Computed values

Compound & Symmetry & System & Method & Remark & Result \\
\hline
Bi$_{6}$ZnO$_{7}$(PO$_{4}$)$_{2}$ & C2, No. 5 & Er-on-Bi substitution (Er$_{Bi}$), Wyckoff site 4c, atomic coordinates 0.03, 0.54, 0.74 & r²SCAN with HSE06 band edges & 4f levels left out & (+/0) defect level above the top of the valence band 0.72 eV; donor ionization energy (+/0) 3.33 eV \\
diamond cubic Si & - & C-F pair (C$_{Si}$–F$_{i}$) & HSE06 hybrid DFT & - & (+/-) defect level above the top of the valence band 0.86 eV; (+/-) defect level below the bottom of the conduction band 0.28 eV \\